Calculated properties

Calculations on PbSiO3 in Pm-3m (-4.5% biaxial strain in the (001) plane, other dimensions held) with DFT (PBEsol) (remark: doubtful) yield a birefringence (extraordinary less ordinary index) of -0.035. Measurements on unstrained PbSiO3 (alamosite, P2/c) find a size of the birefringence of 0.021 (single crystal, at 589 nm). With DFT (PBEsol), we obtain for GaVO4 in #141 (at 6 GPa) (remark: doubtful: two programs disagree under PBEsol) a birefringence (extraordinary less ordinary index) of 0.095. Calculations on AgMgZnGaS4 in #82 with DFT (PBEsol) (remark: doubtful: two programs disagree under PBEsol) yield a birefringence (extraordinary less ordinary index) of -0.036.